| compound | symmetry | method | remark | net moment m per formula unit [Bohr magnetons] |
|---|---|---|---|---|
| GeSiO4 | C2221 | r2SCANh | - | 0.00 |
| GdBiV2O8 | I-4m2 | r2SCAN+U | the magnetic order is undecided | 7.00 |
| Ti2Nb2C3Cl2 | P-3m1 | vdW-DF3-opt2 | - | 0.00 |
| NdAlGe2 | P-3m1 | HSE06 | another spin order may be lower | 3.91 |
| BaAuInO4 | P2_1/c | r²SCAN | - | 0.00 |
| CaBe5 | P6/mmm | r²SCAN | - | 0.00 |
| MnAg7O2 | C2/m | r²SCAN | - | 0.00 |
| Ca2C3 | C2/m | r2SCAN+rVV10 | - | 0.00 |
| Hg3ZnTe4 | I-42m | r2SCAN+rVV10 | - | 0.00 |
| BaLaFeTiO6 | I-4 | HSE06 | not the ground state | 5.0 |
| Cs(OF2)(PF6) | P21/c | r2SCAN+rVV10 | - | 0.00 |
| Li2Rh3B2 | Pbam | r2SCAN+rVV10 | - | 0.00 |
| SrIrSbO6 | P-31c | r²SCAN | - | 0.00 |
| LiMg2Tl | Fm-3m | r²SCAN | - | 0.00 |
| V2S3Se | P3m1 | LDA (VWN) | - | 0.00 |
| Si2O2NF | P2_1 | optB86b-vdW | - | 0.00 |